Computed values

We ran r2SCAN+rVV10 on LiTl3Te2Se6 (C2/m) and found that its unit cell volume is 642.7 Å³, its number of atoms in the cell is 24 and its volume per atom is 26.78 Å³. When CoKO2 (#194) is calculated with r2SCAN+U, the unit cell volume is 87.92 Å³ and the number of formula units Z is 2.